Computed values

| Compound | Symmetry | Method | Result |
|---|---|---|---|
| Ir2Cu3 | C2/m, monoclinic | HSE06 | unit cell volume (Z = 2) 130.2 Å³; volume per atom 13.02 Å³ |
| CaCu5-type ThCo5 | - | PBEsol | unit cell volume (Z = 1) 81.11 Å³; volume per atom 13.52 Å³ |
| SnGePb14 | Amm2 | PBE | unit cell volume (32 atoms) 1344 Å³ |
| SrCuSi | P63/mmc | r2SCAN | unit cell volume (6 atoms) 135.7 Å³ |